First-principles data

When BaO4Pd2 in P21/m is calculated with r2SCAN, the m_e* is 1.75 mₑ.